We ran r2SCAN meta-GGA on SrCoSb2S5 in P2_1/c and found that its unit cell volume (Z = 8) is 1785 Å³. When Mg3CdO4 in Pm-3m is calculated with PET-OMat-S (machine-learned potential), the conventional cell volume is 87.88 Å³ and the number of formula units Z is 1. We ran r2SCAN+rVV10 on Pb4La2SnTe9 in C2/m and found that its conventional cell volume (Z = 2) is 1156 Å³ and its volume per atom is 36.11 Å³. We ran PET-OMat-S (machine-learned potential) on K2MoF5 in P4/mmm (remark: not the ground state) and found that its unit-cell volume is 163.4 Å³ and its number of formula units Z is 1. When NiCuAl2 in P4mm is calculated with GGA-PBE, the unit cell volume (Z = 1) is 52.72 Å³ and the volume per atom is 13.18 Å³. When semi-Heusler copper manganese antimonide is calculated with GGA-PBEsol (remark: not the ground state), the volume of the conventional unit cell (Z = 4) is 213.2 Å³. We ran r2SCAN meta-GGA on BaPt2As2 in I4/mmm and found that its unit cell volume is 218.8 Å³ and its number of atoms in the cell is 10. When D88 pentavanadium trisilicide is calculated with r2SCAN meta-GGA, the unit cell volume is 209.9 Å³ and the number of formula units Z is 2. When hexagonal vanadium disilicide is calculated with DFT-LDA, the unit cell volume is 110.3 Å³, the number of atoms in the cell is 9 and the volume per atom is 12.26 Å³. We ran r2SCAN+rVV10 on ZnScInSe4 in R3m and found that its unit cell volume (hexagonal axes) is 535.3 Å³, its number of formula units Z is 3 and its volume per atom is 25.49 Å³. When Pb2Cd2SeTe3 in I4/mmm is calculated with PET-MAD-S 1.6 (machine-learned potential), the cell volume V is 487.7 Å³ and the number of formula units Z is 2. When HgTe (mercury telluride) in P6_3/mmc is calculated with PBE+D3, the unit cell volume (4 atoms) is 113.5 Å³ and the volume per atom is 28.37 Å³.